DFT results

| compound | space group | case | method | remark | E_surf [J m⁻²] |
|---|---|---|---|---|---|
| CsCl-type AlOs(100) slab | - | terminated by a half-occupied layer of Al, with Os beneath | r2SCAN | - | 2.9 |
| monoclinic Al2Ge2O7(001) slab | P2_1/c, monoclinic | terminated by a half-occupied layer of O, with O beneath | r2SCAN | - | 0.9 |
| CaMgNi4 | F-43m | (100) surface | r2SCAN | - | 1.6 |
| Cs2PbCdO4 | I-4 | (100) surface | r2SCAN | - | 0.5 |
| AgGaO2 | Pna21 | (210) surface | r2SCAN | may be polar | 1.0 |
| tetragonal PdPt8(110) slab | I4/mmm, tetragonal | thickness t = 11.7 Å | EAM (force field) | - | 2.3 |
| RbKAs | R-3m | (10-11) surface | r2SCAN | - | 0.2 |
| CaF2-type Ga2Pt(111) slab | - | - | r2SCAN | - | 1.0 |
| monoclinic Hf3BSe3(010) slab | P2_1/m, monoclinic | thickness t = 7.1 Å | PBEsol | - | 1.6 |
| orthorhombic SnGeSeS(031) slab | Pmn2_1, orthorhombic | - | r²SCAN+rVV10 | - | 0.4 |
| monoclinic Sn11PdBa4O16(101) slab | Pm, monoclinic | - | r2SCAN | perhaps lowered by a distortion | 0.4 |
| hexagonal CuRbSe(11-23) slab | P6_3/mmc, hexagonal | - | r²SCAN+rVV10 | - | 0.4 |